Calculations on GaAlP2 (P-4m2) with DFT (PBE) (remark: doubtful) yield an electron effective mass of 0.52 m₀. With GLLB-SC, we obtain for rock-salt RbF (Fm-3m) (-3% biaxial strain in the (110) plane) an electron effective mass of 0.53 m₀. With rSCAN, we obtain for TiSi6C7 (R3m) (+0.75% uniaxial strain along [0001]) an electron effective mass of 1.01 m₀. With mBJ, we obtain for ZnSiN2 (P3m1) (+2% biaxial strain in the (0001) plane) an electron effective mass of 0.29 m₀. With r2SCAN+D3(BJ), we obtain for NaKTe (P4/nmm) an electron effective mass of 0.25 m₀. Calculations on TaCdSbO6 (P312) with r2SCAN meta-GGA yield an electron effective mass of 0.42 m₀. With WC, we obtain for InGaN2 (R-3m) an electron effective mass of 0.30 m₀. Calculations on WSrSe4 (I41/a) with r2SCAN+rVV10 yield an electron effective mass of 0.83 m₀. With GFN1-xTB (tight binding), we obtain for germanium carbide (R-3m) (-1.2% strain applied along the [0001] axis) an electron effective mass of 0.16 m₀. Calculations on ScAgO2 (P63/mmc) with DFT-LDA yield an electron effective mass of 0.59 m₀. With DFT (PBEsol), we obtain for B3 aluminum phosphide an electron effective mass of 0.32 m₀. With DFT (PBEsol), we obtain for KSnP (P63mc) (remark: doubtful) an electron effective mass of 0.31 m₀.